formula; space group; method; result
orthorhombic GaTi₄C₂; Cmcm; DFT (r2SCAN); "Ti 3d electron count per atom (filled states) 2.8; Ti 3d-band center vs. E_F (occupied states) -2.13 eV; Ga 4s electron count per atom (filled states) 1.2; Ga 4s-band center vs. E_F (occupied states) -6.70 eV; Ga 4p electron count per atom (filled states) 2.6; Ga 4p-band center vs. E_F (occupied states) -2.22 eV"
orthorhombic PtSi₂; Pnnm; DFT (r2SCAN); "Pt 5d electron count per atom (filled states) 8.9; Pt 5d-band center vs. E_F (occupied states) -4.69 eV; Si 3p electron count per atom (filled states) 2.7; Si 3p-band center vs. E_F (occupied states) -3.99 eV"
orthorhombic Co₂Pr₂SiC; Immm; DFT (r2SCAN); "Pr 5d electron count per atom (filled states) 2.1; Pr 5d-band center vs. E_F (occupied states) -2.41 eV; Co 3d electron count per atom (filled states) 7.9; Co 3d-band center vs. E_F (occupied states) -2.15 eV; Si 3p electron count per atom (filled states) 3.1; Si 3p-band center vs. E_F (occupied states) -3.07 eV"
tetragonal NbRh₃Sr₈O₁₆; I-42m; DFT (r2SCAN); "Rh 4d electron count per atom (filled states) 7.0; Rh 4d-band center vs. E_F (occupied states) -3.18 eV; Nb 4d electron count per atom (filled states) 2.7; Nb 4d-band center vs. E_F (occupied states) -5.10 eV; O 2p electron count per atom (filled states) 5.1; O 2p-band center vs. E_F (occupied states) -3.16 eV"
monoclinic Co₃TiP₄O₁₆; Pm; r2SCAN+U; "Co 3d electron count per atom (filled states) 6.9; DOS-weighted average of E − E_VBM over occupied Co 3d states -4.45 eV; Ti 3d electron count per atom (filled states) 1.9; DOS-weighted average of E − E_VBM over occupied Ti 3d states -4.54 eV; P 3p electron count per atom (filled states) 1.0; DOS-weighted average of E − E_VBM over occupied P 3p states -5.96 eV"
monoclinic GaIn₂Au₂; P2₁/m; DFT (r2SCAN); "Ga 4s electron count per atom (filled states) 1.4; Ga 4s-band center vs. E_F (occupied states) -5.67 eV; Ga 4p electron count per atom (filled states) 1.9; Ga 4p-band center vs. E_F (occupied states) -3.39 eV"
orthorhombic InAu₃Ag₂; Cmmm; DFT (r2SCAN); "Ag 4d electron count per atom (filled states) 9.9; Ag 4d-band center vs. E_F (occupied states) -4.68 eV; Au 5d electron count per atom (filled states) 9.7; Au 5d-band center vs. E_F (occupied states) -4.57 eV; In 5s electron count per atom (filled states) 1.3; In 5s-band center vs. E_F (occupied states) -6.11 eV"
tetragonal In₂HfSc; P4/mmm; DFT (r2SCAN); "In 5p electron count per atom (filled states) 2.4; In 5p-band center vs. E_F (occupied states) -2.88 eV"
Na2ThPa2Te6; C2/m; r2SCAN+rVV10; "Te 5s electron count per atom (filled states) 1.7; Te 5s-band center vs. E_F (occupied states) -11.55 eV; Te 5p electron count per atom (filled states) 4.5; Te 5p-band center vs. E_F (occupied states) -3.18 eV"
monoclinic Pd₂La₃Ge₄; C2/m; DFT (r2SCAN); "La 5d electron count per atom (filled states) 2.0; La 5d-band center vs. E_F (occupied states) -2.21 eV; La 4f electron count per atom (filled states) 0.2; La 4f-band center vs. E_F (occupied states) -1.58 eV; Pd 4d electron count per atom (filled states) 9.2; Pd 4d-band center vs. E_F (occupied states) -3.27 eV"
Tl2Cu(CO3)2; P21/c; r2SCAN+U; "C 2p electron count per atom (filled states) 1.4; DOS-weighted average of E − E_VBM over occupied C 2p states -6.33 eV; O 2p electron count per atom (filled states) 4.8; DOS-weighted average of E − E_VBM over occupied O 2p states -3.61 eV"
tetragonal PdNiLa₂N; P4/mmm; DFT (r2SCAN); "Pd 4d electron count per atom (filled states) 9.3; Pd 4d-band center vs. E_F (occupied states) -3.35 eV; N 2p electron count per atom (filled states) 4.1; N 2p-band center vs. E_F (occupied states) -4.19 eV"
monoclinic Sn₃In₂F₈; C2/c; r2SCAN+rVV10; "Sn 5p electron count per atom (filled states) 1.0; DOS-weighted average of E − E_VBM over occupied Sn 5p states -3.62 eV; F 2p electron count per atom (filled states) 5.6; DOS-weighted average of E − E_VBM over occupied F 2p states -4.60 eV"
tetragonal Ga₂Cu₂La; P4/nmm; DFT (r2SCAN); "La 5d electron count per atom (filled states) 2.2; La 5d-band center vs. E_F (occupied states) -2.31 eV; La 4f electron count per atom (filled states) 0.2; La 4f-band center vs. E_F (occupied states) -1.71 eV; Cu 3d electron count per atom (filled states) 9.7; Cu 3d-band center vs. E_F (occupied states) -3.21 eV"
HfZrFe10; Pmmm; DFT (r2SCAN); "Hf 5d electron count per atom (filled states) 3.1; Hf 5d-band center vs. E_F (occupied states) -2.43 eV; Zr 4d electron count per atom (filled states) 3.1; Zr 4d-band center vs. E_F (occupied states) -2.32 eV; Fe 3d electron count per atom (filled states) 6.8; Fe 3d-band center vs. E_F (occupied states) -2.43 eV"
rhombohedral AlV₇; R-3m; DFT (r2SCAN); "V 3d electron count per atom (filled states) 4.0; V 3d-band center vs. E_F (occupied states) -1.49 eV; Al 3p electron count per atom (filled states) 2.7; Al 3p-band center vs. E_F (occupied states) -2.92 eV"
rhombohedral CoCeH₆; R-3m; DFT (r2SCAN); "H 1s electron count per atom (filled states) 1.1; DOS-weighted average of E − E_VBM over occupied H 1s states -4.51 eV"
BaPd2GaSn; P4/nmm; DFT (r2SCAN); "Ga 4p electron count per atom (filled states) 2.2; Ga 4p-band center vs. E_F (occupied states) -2.40 eV; Sn 5s electron count per atom (filled states) 1.5; Sn 5s-band center vs. E_F (occupied states) -7.20 eV; Sn 5p electron count per atom (filled states) 2.8; Sn 5p-band center vs. E_F (occupied states) -2.77 eV"
cubic BiFe₆La₁₂; Im-3; DFT (r2SCAN); "La 5d electron count per atom (filled states) 2.3; La 5d-band center vs. E_F (occupied states) -1.44 eV; La 4f electron count per atom (filled states) 0.1; La 4f-band center vs. E_F (occupied states) -1.13 eV; Fe 3d electron count per atom (filled states) 6.8; Fe 3d-band center vs. E_F (occupied states) -2.22 eV"
ScCoPtGa; F-43m; DFT (r2SCAN); "Ga 4s electron count per atom (filled states) 1.2; Ga 4s-band center vs. E_F (occupied states) -7.30 eV; Ga 4p electron count per atom (filled states) 2.7; Ga 4p-band center vs. E_F (occupied states) -3.49 eV"
trigonal AuIrCa₆; P-31c; DFT (r2SCAN); "Ir 5d electron count per atom (filled states) 9.0; Ir 5d-band center vs. E_F (occupied states) -2.09 eV; Au 5d electron count per atom (filled states) 9.9; Au 5d-band center vs. E_F (occupied states) -5.00 eV"
KIrTeO6; Imma; DFT (r2SCAN); "K 3p electron count per atom (filled states) 6.0; DOS-weighted average of E − E_VBM over occupied K 3p states -12.53 eV; Ir 5d electron count per atom (filled states) 6.3; DOS-weighted average of E − E_VBM over occupied Ir 5d states -4.25 eV; Te 5s electron count per atom (filled states) 0.7; DOS-weighted average of E − E_VBM over occupied Te 5s states -10.69 eV"
AuInSb; P3m1; r2SCAN+rVV10; "Au 5d electron count per atom (filled states) 9.6; Au 5d-band center vs. E_F (occupied states) -4.94 eV; In 5s electron count per atom (filled states) 1.4; In 5s-band center vs. E_F (occupied states) -5.02 eV; In 5p electron count per atom (filled states) 1.9; Sb 5s electron count per atom (filled states) 1.7"
orthorhombic Ir₂Eu₂GeC; Immm; DFT (r2SCAN); "Eu 5d electron count per atom (filled states) 1.5; Eu 5d-band center vs. E_F (occupied states) -3.32 eV; Eu 4f electron count per atom (filled states) 6.8; Eu 4f-band center vs. E_F (occupied states) -0.30 eV; Ir 5d electron count per atom (filled states) 7.8; Ir 5d-band center vs. E_F (occupied states) -3.26 eV"
LaSc3(BO3)4; C2/c; DFT (r2SCAN); "La 5d electron count per atom (filled states) 1.0; DOS-weighted average of E − E_VBM over occupied La 5d states -2.97 eV; La 4f electron count per atom (filled states) 0.2; DOS-weighted average of E − E_VBM over occupied La 4f states -2.01 eV; Sc 3d electron count per atom (filled states) 1.1; DOS-weighted average of E − E_VBM over occupied Sc 3d states -3.19 eV"
cubic GaMn₂Mg₃; Fd-3m; DFT (r2SCAN); "Mn 3d electron count per atom (filled states) 5.7; Mn 3d-band center vs. E_F (occupied states) -3.04 eV; Ga 4s electron count per atom (filled states) 1.5; Ga 4s-band center vs. E_F (occupied states) -6.97 eV; Ga 4p electron count per atom (filled states) 3.3; Ga 4p-band center vs. E_F (occupied states) -3.11 eV"
rhombohedral Ga₂CuPt₄La; R-3m; DFT (r2SCAN); "La 5d electron count per atom (filled states) 2.0; La 5d-band center vs. E_F (occupied states) -2.29 eV; La 4f electron count per atom (filled states) 0.2; La 4f-band center vs. E_F (occupied states) -1.74 eV; Pt 5d electron count per atom (filled states) 9.0; Pt 5d-band center vs. E_F (occupied states) -3.37 eV"
monoclinic Ti₂ZnBaO₆; C2/c; DFT (r2SCAN); "Ba 5p electron count per atom (filled states) 5.9; DOS-weighted average of E − E_VBM over occupied Ba 5p states -10.25 eV; Zn 3d electron count per atom (filled states) 9.9; DOS-weighted average of E − E_VBM over occupied Zn 3d states -4.22 eV; Ti 3d electron count per atom (filled states) 2.0; DOS-weighted average of E − E_VBM over occupied Ti 3d states -2.74 eV"
Tl2PbIn2I6; C2/m; r2SCAN+rVV10; "Tl 6s electron count per atom (filled states) 2.0; DOS-weighted average of E − E_VBM over occupied Tl 6s states -4.66 eV; Tl 6p electron count per atom (filled states) 1.0; Pb 6s electron count per atom (filled states) 2.0; DOS-weighted average of E − E_VBM over occupied Pb 6s states -7.69 eV; Pb 6p electron count per atom (filled states) 1.6"
cubic Ga₂SiF₆; Fm-3m; DFT (r2SCAN); "Ga 4s electron count per atom (filled states) 1.9; DOS-weighted average of E − E_VBM over occupied Ga 4s states -1.15 eV; Ga 4p electron count per atom (filled states) 0.4; DOS-weighted average of E − E_VBM over occupied Ga 4p states -3.72 eV; Si 3p electron count per atom (filled states) 0.7; DOS-weighted average of E − E_VBM over occupied Si 3p states -5.62 eV"
Li2Mn2CrO6; P21; r2SCAN+U; "Mn 3d electron count per atom (filled states) 4.9; DOS-weighted average of E − E_VBM over occupied Mn 3d states -4.34 eV; Cr 3d electron count per atom (filled states) 4.1; DOS-weighted average of E − E_VBM over occupied Cr 3d states -2.50 eV; O 2p electron count per atom (filled states) 5.1; DOS-weighted average of E − E_VBM over occupied O 2p states -3.81 eV"
monoclinic AgRb₂SbS₄; P2₁/c; r2SCAN+rVV10; "Sb 5p electron count per atom (filled states) 2.5; S 3p electron count per atom (filled states) 4.9; DOS-weighted average of E − E_VBM over occupied S 3p states -1.96 eV"